According to HSE06, BeMg₃O₄ (space group P1, #1) has a volume of the conventional unit cell of 352.0 Å³ and a number of atoms in the cell of 40.

According to PET-OMat-S (machine-learned potential), Pd2Au7Sn3 (space group P3m1) has a unit-cell volume of 227.3 Å³ and a number of atoms in the cell of 12.